DFT (LDA) run on hexagonal Ba3Mg3In2Ga (P-62m) finished: formation energy = -0.36 eV per atom
DFT-r2SCAN run on tetragonal Fr2KInH2F4 (I4/mmm), lattice parameters set to Fr2KBiH2F4 values finished: calculated band gap = 5.08 eV
DFT-r2SCAN run on DyRhIn (P-62m) finished: plasma frequency = 3.42 eV, rms Fermi velocity = 4.05 ×10⁵ m/s, resistivity times mean free path = 18.3 ×10⁻¹⁶ Ω m², lowest plasma frequency = 2.91 eV, highest plasma frequency = 4.25 eV, resistivity times mean free path along best axis = 12.0 ×10⁻¹⁶ Ω m²
DFT-r2SCAN run on trigonal BaMgZn2Al2 (P-3m1) finished: colour CIELAB (L*) = 84, colour CIELAB (a*) = -2, colour CIELAB (b*) = -1, colour CIELAB (C*) = 2
r2SCAN+rVV10 run on orthorhombic Rb2LiCaCl5 (Cmc21) finished: electrons per atom (filled shells, Rb 4p) = 6.0, band centre from the valence band top (filled shells, Rb 4p) = -8.25 eV, electrons per atom (filled shells, Cl 3p) = 5.8, band centre from the valence band top (filled shells, Cl 3p) = -1.06 eV
DFT-r2SCAN run on Hf2ZrNiPt2Al3 (Amm2) finished: mean Bader basin volume (Hf) = 13.6 Å³, mean Bader basin volume (Zr) = 13.7 Å³, mean Bader basin volume (Ni) = 25.2 Å³, mean Bader basin volume (Pt) = 28.9 Å³, mean Bader basin volume (Al) = 9.3 Å³
DFT-r2SCAN run on Sr3Rh7Ga2 (R-3m) finished: reflectance (450 nm) = 57 %, reflectance (550 nm) = 63 %, reflectance (633 nm) = 67 %, reflectance (650 nm) = 67 %
r2SCAN+rVV10 run on triclinic MnIn2SeS3 (P1), 300 K finished: cubic forces at classical thermal displacements percent of harmonic = 20, four phonon percent of heat carrying phonons scattering = 11, tunnelling percent of conductivity = 1
DFT-HSE06 run on monoclinic Cu2HgGeTe2Se2 (C2) finished: calculated band gap = 0.43 eV
DFT-PBEsol run on triclinic Sr4ZrPb3O12 (P-1), biaxial ε∥ = +1.6%, (010) plane finished: lowest optical phonon at the zone centre (negative if imaginary) = 63.07 cm⁻¹, mean electronic relative permittivity = 5.830, long-wavelength refractive index (mean over directions) = 2.414
DFT-r2SCAN run on hexagonal NaMg4Os2H13 (P63/mmc) finished: energy above hull = 0.0 meV/atom, cohesive energy = 3.12 eV/atom, density = 4.65 g/cm³, formation energy with spin-orbit coupling = -0.390 eV/atom
r2SCAN+rVV10 shifted to the HSE06 gap run on Y3BiSe6 (P21/m) finished: calculated onset above band gap = 0.17 eV, onset of direct absorption at 10 per μm = 2.80 eV, direct absorption at 589 nm = 0.00 per μm, efficiency of an ideal solar cell 0.5 μm thick by direct absorption = 15.2 %
HSE06+D3(BJ) run on monoclinic TiVS4 (P2/m) finished: volume = 17.3 Å³ per atom
DFT-HSE06 run on tetragonal Ta2Mo5 (I4/mmm) finished: calculated band gap = 0.00 eV
DFT-r2SCAN run on monoclinic Ba2ZnSi2O7 (110) (C2/c), O termination above O and Si finished: filled surface states above valence top = 0.82 eV, tensile surface stress averaged over directions = 0.0 N/m
r2SCAN+U run on orthorhombic BeScAlO4 (Pnma), spin-restricted finished: bulk modulus = 210 GPa